{"compound": "BaRuGa3", "space_group": "Pm-3m", "method": "DFT-r2SCAN", "total magnetic moment [μB per formula unit]": 0.00}
{"compound": "KSiIO6", "space_group": "P312", "method": "r2SCAN+rVV10", "net magnetic moment [μB/formula unit]": 0.00}
{"compound": "Rb2Ag2PaTe4", "space_group": "C2/m", "method": "r2SCAN+rVV10", "magnetic moment [μB per formula unit]": 0.00}
{"compound": "Pd6Ag5Sb", "space_group": "Pmmm", "method": "DFT-r2SCAN", "magnetic moment [μB per formula unit]": 0.00}
{"compound": "AgV2Cl8", "space_group": "C2/m", "method": "r2SCAN+U+rVV10", "net moment per formula unit [μB]": 3.00}
{"compound": "CuFeCl4", "space_group": "Cmmm", "method": "DFT-PBE", "remark": "another spin order may be lower", "total spin moment [μB per formula unit]": 4.51}
{"compound": "K6Cr2O7", "space_group": "P21/c", "method": "DFT-r2SCAN", "total spin moment per formula unit [μB]": 0.00}
{"compound": "Ca(ClO4)2", "space_group": "P-42m", "method": "DFT-r2SCAN", "net magnetisation [μB per formula unit]": 0.00}
{"compound": "TiCrAs", "space_group": "P-62m", "method": "DFT-r2SCAN", "total magnetic moment [μB/formula unit]": 2.10}
{"compound": "Li12Mg3Hf2Zr7N18", "space_group": "Cm", "method": "DFT-r2SCAN", "magnetic moment [μB per formula unit]": 0.00}
{"compound": "MgCuSnGeO6", "space_group": "R3", "method": "DFT (LDA)", "remark": "another spin order may be lower", "magnetic moment [μB per formula unit]": 1.0}
{"compound": "Ac2BiTe", "space_group": "R-3m", "method": "DFT-r2SCAN", "total magnetic moment per formula unit [μB]": 0.00}
{"compound": "orthorhombic bismuth metasilicate", "space_group": "Cmc21", "method": "DFT-HSE06", "magnetic moment [μB/formula unit]": 0.00}
{"compound": "Ag2SnF7", "space_group": "C2/c", "method": "r2SCAN+rVV10", "remark": "the magnetic order is undecided", "magnetic moment [μB per formula unit]": 1.0}
{"compound": "wurtz-stannite Ag2CdGeS4", "method": "r2SCANh", "net magnetic moment [μB per formula unit]": 0.00}
{"compound": "Sb2RuFeO6", "space_group": "R3", "method": "DFT-HSE06", "remark": "doubtful; another spin order may be lower", "net moment [μB/formula unit]": 4.00}